First-principles data

Ag2ZnPbTe4 (space group I-4) | SevenNet-l3i5 (machine-learned potential) | cell volume (16 atoms) 549.4 Å³
spinel Ga₂O₄Zn (space group Fd-3m, cubic) | r2SCAN meta-GGA | cell volume V (Z = 8) 577.4 Å³
AlAs₂Ga₂Sb₅ (space group R3m, rhombohedral) | DFT-LDA | cell volume (hexagonal axes, Z = 3) 896.6 Å³
intermetallic Zr₂Co₃Pt₃ (space group Pmmm, orthorhombic) | r2SCAN meta-GGA | unit cell volume (8 atoms) 117.7 Å³
strontium calcium iodide SrCaI₄ (space group P2/m, monoclinic) | r2SCAN+rVV10 | unit-cell volume 256.2 Å³ | number of formula units Z 1
Na4B5C5 (space group Ima2) | r2SCAN meta-GGA | volume of the conventional unit cell 571.8 Å³ | number of atoms in the cell 56
SiSn (space group F-43m) | PET-OMat-S (machine-learned potential) | unit cell volume (8 atoms) 223.8 Å³ | volume per atom 27.98 Å³
RbAu4In6 (space group P-6m2) | r2SCAN meta-GGA | volume of the unit cell (11 atoms) 259.6 Å³